Computed values

[PET-OMAD-S (machine-learned potential)] AuInS2 (I-42d): volume of the conventional unit cell = 379.2 Å³, number of atoms in the cell = 16
[PET-OMat-S+D3(BJ) (machine-learned potential)] Ru4Si3Ge3 (C222): volume of the conventional unit cell = 575.0 Å³, number of formula units Z = 4
[r2SCAN] Lu3InC (Pm-3m): volume of the conventional unit cell = 108.3 Å³, number of atoms in the cell = 5
[PET-OMAD-S (machine-learned potential)] zincblende magnesium telluride: volume of the conventional unit cell (Z = 4) = 266.8 Å³
[PBEsol] tungsten rhenium carbide WRe3C2 (P63/mmc): volume of the conventional unit cell = 139.1 Å³, number of atoms in the cell = 12, volume per atom = 11.59 Å³
[r2SCAN] intermetallic W3Ta2NbPt6 (C2/m): volume of the conventional unit cell = 377.6 Å³, number of atoms in the cell = 24, volume per atom = 15.73 Å³
[PBEsol] Cd2SnSSe2 (I4mm): volume of the conventional unit cell = 274.0 Å³, number of atoms in the cell = 12
[r2SCAN+SOC] LaCu4In (Cmmm): volume of the conventional unit cell = 208.7 Å³, number of atoms in the cell = 12
[r2SCAN] calcium thorium hydride Ca2ThH8 (Immm): volume of the conventional unit cell = 233.0 Å³, number of formula units Z = 2
[LDA] MnFeN (P31m): volume of the conventional unit cell = 77.49 Å³, number of formula units Z = 3, volume per atom = 8.610 Å³
[PET-OMat-S (machine-learned potential)] intermetallic TaAu6Al (P4/mmm): volume of the conventional unit cell = 142.2 Å³, number of formula units Z = 1, volume per atom = 17.77 Å³
[MACE-MPA-0 (machine-learned potential)] intermetallic CaMgSn (P4/nmm): volume of the conventional unit cell (Z = 2) = 163.9 Å³